compound & symmetry & theory & result \\
\hline
ordered ZnTe$_{0.2}$Se$_{0.8}$ & Immm, #71 & MACE-MPA-0 (machine-learned potential) & cell volume V (20 atoms) 403.2 Å³; volume per atom 20.16 Å³ \\
MgMnCl$_{4}$ & P2/m, #10 & r2SCAN+U & cell volume V 142.6 Å³; number of formula units Z 1; volume per atom 23.76 Å³ \\
SrCaAl$_{2}$O$_{5}$ & Cm, #8 & SevenNet-0 (machine-learned potential) & cell volume V 441.2 Å³; number of formula units Z 4; volume per atom 12.26 Å³ \\
monocalcium gallate & Fd$\bar{3}$m, #227 & r2SCAN+rVV10 & cell volume V (56 atoms) 651.3 Å³ \\
NbCu$_{3}$ & P6$_{3}$/mmc, #194 & r2SCAN+SOC & cell volume V (Z = 2) 106.3 Å³; volume per atom 13.29 Å³ \\
LiFeF$_{4}$ & Pnc2, #30 & DFT-r2SCAN & cell volume V (12 atoms) 127.7 Å³ \\
Ba$_{2}$TeH$_{2}$ & I4/mmm, #139 & DFT-r2SCAN & cell volume V (10 atoms) 270.1 Å³ \\
Ni2Ge & P-62m & DFT-PBEsol & cell volume V 104.4 Å³; number of formula units Z 3; volume per atom 11.60 Å³ \\
HfZrTiN3 & Imm2 & DFT-PBEsol & cell volume V (12 atoms) 130.8 Å³ \\
Y$_{2}$Ag$_{3}$ & Fdd2, #43 & DFT-r2SCAN & cell volume V 917.2 Å³; number of formula units Z 8; volume per atom 22.93 Å³ \\
Sr2Rh2Pd & Immm & DFT-r2SCAN & cell volume V 227.5 Å³; number of atoms in the cell 10; volume per atom 22.75 Å³ \\
ZrNi2Sn & Fm-3m & PET-OMat-S (machine-learned potential) & cell volume V (Z = 4) 250.1 Å³ \\
Ag$_{7}$Zn$_{5}$Sn & Imm2, #44 & DFT-r2SCAN & cell volume V (26 atoms) 440.4 Å³; volume per atom 16.94 Å³ \\
ZrAuSn & P6$_{3}$mc, #186 & DFT-r2SCAN & cell volume V (6 atoms) 125.7 Å³ \\
RuPtGeSi & Pmn2$_{1}$, #31 & DFT-PBEsol & cell volume V 117.2 Å³; number of formula units Z 2 \\
defect stannite zinc selenogallate & - & DFT (LDA) & cell volume V 322.4 Å³; number of formula units Z 2 \\
Nb$_{2}$V$_{5}$Cu$_{3}$ & Pmm2, #25 & DFT-r2SCAN & cell volume V (Z = 8) 1110 Å³ \\
In3I2Br & P-3m1 & r2SCAN+rVV10 & cell volume V (6 atoms) 232.0 Å³ \\
VW$_{2}$Mo$_{3}$C$_{6}$ & P3m1, #156 & MACE-MPA-0 (machine-learned potential) & cell volume V 121.4 Å³; number of formula units Z 1 \\
Rh$_{3}$P$_{3}$I$_{5}$Cl & P31m, #157 & r2SCAN+D3(BJ) & cell volume V 298.1 Å³; number of formula units Z 1 \\
lithium hexafluorogermanate & P$\bar{3}$1m, #162 & DFT-r2SCAN & cell volume V (9 atoms) 86.58 Å³ \\
InAl$_{2}$PAs$_{2}$ & Imm2, #44 & DFT (LDA) & cell volume V (Z = 2) 276.1 Å³ \\
CaCoH3 & Pm-3m & DFT-r2SCAN & cell volume V (5 atoms) 43.80 Å³; volume per atom 8.760 Å³ \\
CsSb$_{2}$F$_{11}$ & P2$_{1}$/c, #14 & DFT-r2SCAN & cell volume V 958.7 Å³; number of formula units Z 4 \\
RbKTeSe & P3m1 & DFT-PBEsol & cell volume V 155.8 Å³; number of formula units Z 1 \\
GeSi$_{6}$C & P3m1, #156 & DFT-r2SCAN & cell volume V 143.8 Å³; number of formula units Z 1 \\
Cs$_{4}$H$_{3}$F & I4/mmm, #139 & DFT-HSE06 & cell volume V 499.8 Å³; number of atoms in the cell 16; volume per atom 31.23 Å³ \\
ZrCo$_{6}$Si$_{6}$ & P6/mmm, #191 & PET-OMat-S (machine-learned potential) & cell volume V 156.7 Å³; number of formula units Z 1 \\
TiPtNi2 & P4/mmm & DFT-r2SCAN & cell volume V 50.73 Å³; number of atoms in the cell 4; volume per atom 12.68 Å³ \\
ScIn$_{3}$O$_{4}$Cl$_{2}$Br$_{2}$ & Fmm2, #42 & rVV10 & cell volume V 990.6 Å³; number of formula units Z 4 \\
C15 ZrV$_{2}$ & Fd$\bar{3}$m, #227 & PET-OMAD-S (machine-learned potential) & cell volume V 381.6 Å³; number of atoms in the cell 24 \\
ordered SnSe$_{0.5}$Te$_{0.5}$ & P4/mmm, #123 & DFT (LDA) & cell volume V (4 atoms) 112.8 Å³ \\